Q: What does r²SCAN+rVV10 give for Li1 Sb2 Sn1 (space group P4/mmm)?
A: The total spin moment per formula unit is 0.00 μB.

Task: estimate the r2SCAN meta-GGA result for As3 Mn4 Rh2 (space group Amm2).
Answer: total spin moment per formula unit 8.58 μB

Task: estimate the r2SCAN meta-GGA result for Fe5 Nb1 Zr4 (space group P4/mmm).
Answer: total spin moment per formula unit 0.00 μB

Task: estimate the DFT (PBEsol) result for As1 Co3 O8 (space group R3̄m) (remark: another spin order may be lower).
Answer: total spin moment per formula unit 2.00 μB

Q: What does DFT (PBE) give for L12 ScIr3 (space group Pm-3m)?
A: The total spin moment per formula unit is 0.00 μB.

Task: estimate the r2SCAN meta-GGA result for Hf5 Si3 (space group P6₃/mcm).
Answer: total spin moment per formula unit 0.00 μB

Task: estimate the DFT (PBEsol) result for Co1 O6 Pb2 Sb1 (space group Fm3̄m) (remark: doubtful: the cells may be in different spin or electronic states, so their differences needn't come from the stated change; another spin order may be lower).
Answer: total spin moment per formula unit 3.45 μB

Q: What does HSE06 hybrid DFT give for Cl2 H1 La1 (space group P6₃/mmc)?
A: The total spin moment per formula unit is 0.00 μB.

Task: estimate the r2SCAN meta-GGA result for Cr1 Mn1 Sb2 (space group P3̄m1).
Answer: total spin moment per formula unit 7.05 μB

Task: estimate the r2SCAN meta-GGA result for Li2 Mn1 P2 Rh1 (space group P4/nmm).
Answer: total spin moment per formula unit 0.00 μB

Task: estimate the DFT (PBE) result for Ni1 Th2 (space group I4/mcm).
Answer: total spin moment per formula unit 0.00 μB

Task: estimate the r2SCAN meta-GGA result for Ga1 O7 Sb1 Y2 (space group Imma).
Answer: total spin moment per formula unit 0.00 μB

Q: What does PBE+U give for Cr3 Li2 O8 Os1 (space group R3m)?
A: The total spin moment per formula unit is 0.00 μB.

Q: What does r²SCAN+rVV10 give for S6 Se7 Si3 Te3 W5 (space group Pm)?
A: The total spin moment per formula unit is 0.00 μB.

Task: estimate the r2SCAN meta-GGA result for Re4TcC3 (space group P3m1).
Answer: total spin moment per formula unit 0.00 μB

Task: estimate the DFT (PBEsol) result for Lu3 Nd1 O14 Ti4 (space group R32) (remark: 4f moments left out).
Answer: total spin moment per formula unit 0.00 μB

Task: estimate the r2SCAN meta-GGA result for NiHf3S6 (space group P21/m).
Answer: total spin moment per formula unit 0.00 μB

Q: What does HSE06 hybrid DFT give for Cs2 O13 P4 Ti1 (space group P1̄)?
A: The total spin moment per formula unit is 0.00 μB.

Task: estimate the r2SCAN meta-GGA result for C1 Fe1 La2 Zn1 (space group P4/mmm).
Answer: total spin moment per formula unit 0.00 μB

Q: What does PBE0 give for cohenite (iron carbide)?
A: The total spin moment per formula unit is 8.2 μB.

Q: What does HSE06 hybrid DFT give for Ba1 Bi2 O6 (space group P3̄1m)?
A: The total spin moment per formula unit is 0.00 μB.

Task: estimate the r2SCAN meta-GGA result for Se4 Sn1 Tl2 (space group Ama2).
Answer: total spin moment per formula unit 0.00 μB

Task: estimate the r2SCAN meta-GGA result for Cu1 Pt4 W2 (space group I4/mmm).
Answer: total spin moment per formula unit 0.00 μB

Task: estimate the r²SCAN+rVV10 result for S2 V3 (space group I4/mmm).
Answer: total spin moment per formula unit 0.00 μB